When Ba5Ta4O15 [P-3m1] is calculated with RPBE, the ΔEf is -2.84 eV per atom.

When triclinic CuOsTi8MgTe [P-1, No. 2] is calculated with a learned potential, on a structure that the potential relaxed and DFT didn't, the MLIP-relaxed volume (no DFT relaxation) is 16.69 Å^3/atom, the MLIP formation energy (MLIP-relaxed structure, no DFT relaxation) is -0.209 eV per atom and the energy relative to competing phases from a machine-learning potential, on a geometry optimized with the potential but not with DFT is 116 meV atom⁻¹.

When tetragonal Tl2Fe3Ti [P4/mmm, No. 123] is calculated with DFT-PBEsol, the ρ_calc is 11.14 g/cm³, the average distance from each atom to its closest neighbor is 2.650 Å, the unit-cell edge length a is 3.172 Å, the lattice constant c is 9.244 Å and the average Tl-site bond length (8 nearest neighbors) is 2.812 Å.

We ran DFT-HSE06 on orthorhombic BaN6 [Fddd, No. 70] and found that its calculated energy band gap is 4.95 eV.

We ran DFT-r2SCAN on trigonal V3TaTi2C4 [P-3m1, No. 164] and found that its density of states N(E) averaged over approximately EF ± 0.2 eV is 0.454 states/eV per atom, its spin polarization P close to the Fermi level is 20.62 % and its largest atomic spin magnetic moment is 0.863 μ_B.

We ran HISS+SOC on orthorhombic TaGeSi [Cmmm, No. 65] and found that its density of states N(E) averaged over approximately EF ± 0.2 eV is 0.219 states/eV per atom.

When Rb2CrCl4 [I4/mmm] is calculated with r²SCAN+U+rVV10, the average Bader charge of Rb is 0.87 e, the average Bader charge of Cr is 1.38 e and the average Bader charge of Cl is -0.78 e.

We ran r²SCAN+SOC on hole carriers in monoclinic AlAgSeS [Cc, No. 9] and found that its highest power factor normalised by the relaxation time at 300 K is 24 ×10¹⁰ W/(m K² s), its highest power factor normalised by the relaxation time at 600 K is 33 ×10¹⁰ W/(m K² s) and its highest power factor normalised by the relaxation time at 900 K is 35 ×10¹⁰ W/(m K² s).

When orthorhombic Au2Ag2TeSe [Cmm2, No. 35] is calculated with HSE06+D3(BJ) (remark: doubtful: it includes the strain energy of another functional's geometry), the ΔEf is 0.01 eV per atom.

We ran r²SCAN+rVV10 on triclinic InRbBr6 [P1, No. 1] and found that its main component Vzz of the EFG tensor at Rb is -2.10 ×10²¹ V/m², its EFG asymmetry parameter η at the Rb site is 0.55, its absolute value of eQV_zz/h at the rubidium nucleus is 6.79 MHz, its highest ν_NQR(Rb) is 3.56 MHz, its main component Vzz of the EFG tensor at In is -2.46 ×10²¹ V/m² and its EFG asymmetry parameter η at the In site is 0.33.

We ran PBEsol+SOC on tetragonal VHfSi [P4/nmm, No. 129] and found that its TCR at 300 K is 0.40 % per K, its ρ(77 K) is 1.8 μΩ·cm, its ρ_wire (8 nm, 300 K, best of three axes) is 33 μΩ·cm, its current-weighted MFP at 300 K is 9.9 nm, its Drude lifetime τD at T = 300 K is 21 fs and its Wiedemann–Franz estimate of κe at T = 300 K is 41 W/(m·K).

We ran r²SCAN+rVV10 on orthorhombic Cd4Se3S [Pmm2, No. 25] and found that its modulus of rigidity is 15 GPa and its elastic modulus is 41 GPa.

We ran r²SCAN+rVV10 on triclinic C13H14CuN4O2S [P-1, No. 2] and found that its distance between the nearest oxygen and hydrogen atoms is 0.99 Å, its distance between the nearest nitrogen and hydrogen atoms is 1.03 Å, its distance between the nearest carbon and hydrogen atoms is 1.08 Å, its distance between the nearest carbon and nitrogen atoms is 1.30 Å, its distance between the nearest carbon and oxygen atoms is 1.32 Å and its closest N–N contact distance is 1.33 Å.

When trigonal TaHf2Se3Te3 [P3m1, No. 156] (-3% isotropic strain within the (0001) plane) is calculated with HSE06+D3(BJ), the volume per atom is 23.3 Å^3/atom.

We ran SCAN on orthorhombic CdCaBaPAs [Cmc2_1, No. 36] (remark: doubtful: it includes the strain energy of another functional's geometry) and found that its ΔEf is -1.12 eV per atom.

When Hf replacing Ta (Hf(Ta)) (site 2 of 3) in trigonal V2Ta3Ti3C4 [P3m1, No. 156] (1 of 12 replaced) is calculated with optPBE-vdW (remark: doubtful), the M_tot per cell is 11.52 μ_B.

We ran DFT-r2SCAN on monoclinic RhBiLa2O6 [P2_1/c, No. 14] (remark: has imaginary modes; without LO-TO splitting) and found that its maximum zone-center phonon frequency (no LO-TO splitting) is 565 cm-1.

When BaYZn2Ge2 [P-3m1] is calculated with DFT-r2SCAN, the density of states N(E) averaged over approximately EF ± 0.2 eV is 0.555 states/eV per atom, the direction-averaged Drude plasma frequency is 3.122 eV, the bare in-plane plasma frequency ωp,ab is 3.606 eV, the Drude plasma frequency for light polarized along c is 1.800 eV, the direction-averaged resistivity scaling figure of merit (ρ0λ) is 20.73 10⁻¹⁶ Ω m² and the in-plane ρλ product is 16.43 10⁻¹⁶ Ω m².

When tetragonal Ni2CaP2 [I4/mmm, No. 139] is calculated with DFT-r2SCAN, the TCR at 300 K is 0.38 % per K, the ρ(77 K) is 1.8 μΩ·cm, the ρ_wire (8 nm, 300 K, best of three axes) is 20 μΩ·cm, the current-weighted MFP at 300 K is 9.9 nm, the Drude lifetime τD at T = 300 K is 16 fs and the Wiedemann–Franz estimate of κe at T = 300 K is 52 W/(m·K).

When orthorhombic In3Ir2Ti2Zr [Amm2, No. 38] is calculated with DFT-r2SCAN, the Zr 4d PDOS per atom integrated over occupied states is 3.1, the barycentre of the filled part of the Zr 4d band referenced to the Fermi energy is -2.87 eV, the Ti 3d PDOS per atom integrated over occupied states is 2.8, the barycentre of the filled part of the Ti 3d band referenced to the Fermi energy is -2.31 eV, the Ir 5d PDOS per atom integrated over occupied states is 7.9 and the barycentre of the filled part of the Ir 5d band referenced to the Fermi energy is -3.42 eV.

When B replacing Si (BSi) (site 3 of 5) in monoclinic Sn3Ge4Si5 [Pm, No. 6] (1 of 10 replaced) is calculated with DFT-HSE06 (remark: doubtful: it includes the strain energy of another functional's geometry), the ΔE_sub is 1.31 eV.

We ran DFT-r2SCAN on Sc4SiN3 [P63/mmc] and found that its distance between the nearest scandium and nitrogen atoms is 2.18 Å and its distance between the nearest scandium and silicon atoms is 2.84 Å.

We ran r²SCAN, from the Fermi surface on Hf3TiC4 [Pm-3m] and found that its mean intraband plasma frequency is 3.37 eV.

We ran r²SCAN+rVV10 with HSE06 band edges on interstitial Al (Al(i)) in CuAu-I AlInAs2 (remark: further charges may be stable) and found that its (+3/+2) defect level above the top of the valence band is 0.69 eV, its (+3/+2) defect level below the bottom of the conduction band is 0.84 eV, its (+1/0) defect level above the top of the valence band is 1.52 eV and its (+1/0) defect level below the bottom of the conduction band is 0.01 eV.

When orthorhombic AlIn2N3 [Cmc2_1, No. 36] is calculated with DFT-r2SCAN, the In 5s PDOS per atom integrated over occupied states is 0.8, the centre of gravity of the occupied In 5s states with respect to the top of the valence band is -5.36 eV, the In 5p PDOS per atom integrated over occupied states is 1.0, the centre of gravity of the occupied In 5p states with respect to the top of the valence band is -2.85 eV, the Al 3p PDOS per atom integrated over occupied states is 0.9 and the centre of gravity of the occupied Al 3p states with respect to the top of the valence band is -3.49 eV.

We ran vdW-DF-cx on HfTiMnNi [P4mm] and found that its density of states N(E) averaged over approximately EF ± 0.2 eV is 0.751 states/eV per atom and its average electron speed at the Fermi level is 3.273 10⁵ m/s.

We ran DFT-r2SCAN on Li2BaSbH [Cmcm] and found that its electron effective mass along a is 0.26 m_0, its me*[010] is 0.58 m_0 and its electron mass parallel to the c-axis is 0.79 m_0.

When Ba2Mn2Bi2O [P63/mmc] (at 600 K) is calculated with r²SCAN+rVV10, the phonon thermal conductivity along the a axis is 1.7 W/(m·K), the lattice thermal conductivity κl in the b direction is 1.7 W/(m·K) and the lattice thermal conductivity κl in the c direction is 1.5 W/(m·K).

When tetragonal PaLiAsO [P4/nmm, No. 129] is calculated with DFT-r2SCAN, the ε1 at 633 nm is 8.9 and the optical dielectric constant (imaginary part, 633 nm) is 4.8.

When cubic Pd2Eu [Fd-3m, No. 227] is calculated with DFT-r2SCAN, the unscreened free-electron (Drude) plasma energy is 2.67 eV, the lowest bulk plasmon energy is 8.46 eV, the solar absorptance of an opaque sample is 44 %, the daylight transmission at 10 nm thickness is 21 % and the mean ε2 over 800–2500 nm (interband only, no Drude term) is 30.

When the O-H pair (O(i)–H(i)) in beta-Si3N4 is calculated with DFT-r2SCAN (remark: the host may rearrange around H_i–O_i(-1); the host may rearrange around O_i(-2)), the pair binding energy for H(i)^+1 + O(i)^-2 -> (H(i)–O(i))^-1 (energy cost of separating the pair) is 2.89 eV.

We ran dielectric-dependent PBE0 on amorphous Al0.5Si0.5O1.07N0.46 on Ga2AsP (remark: a learned potential made the glass; this method failed its lab check) and found that its calculated Eg (insulator) is 6.415 eV.